First-principles data

SnU2S6 (space group C2/m, #12) was studied in r2SCAN+rVV10, where its largest sphere-integrated spin magnetic moment equals 1.26 Bohr magnetons.
Electrons in FeB-type HfSi (space group Pnma) was studied in HSE06 + spin-orbit coupling, where its (PF/τ)_max (300 K) equals 7.8 ×10¹⁰ W/(m K² s), its (PF/τ)_max (600 K) equals 26 ×10¹⁰ W/(m K² s) and its (PF/τ)_max (900 K) equals 41 ×10¹⁰ W/(m K² s).
TiK2Sb2Se6 (space group C2/m, #12) was studied in r2SCAN+rVV10 shifted to the HSE06 gap, where its calculated absorption onset energy minus bandgap equals 0.05 eV, its lowest photon energy with direct absorption coefficient α_dir ≥ 10 μm⁻¹ equals 1.09 eV and its ideal solar conversion efficiency of a 0.5 micron thick PV cell without phonon-assisted absorption equals 29.7 %.
Within r2SCAN meta-GGA, InAg3 (space group I4/mmm, #139) is found to have a ρλ figure of merit along the worst transport axis of 10.9 ×10⁻¹⁶ Ω m².